Computed values

a learned potential, harmonic, on a structure that the potential relaxed and DFT didn't gives W6Cu6BiBa11O36 (space group P1) (element: Bi) a MLIP ratio of the top to the bottom of the first phonon gap (1 if gapless) of 1.02, an EZP (ML potential) of 56.9 meV/atom, a vibrational entropy at 298 K from a machine-learning potential of 1476 J/(mol K) and an average vibrational frequency of Bi from a machine-learning potential of 99 cm-1.